First-principles data

DD-RSH-CAM run on K4H2ClBr [P2/m] finished: calculated direct gap Eg,dir = 6.724 eV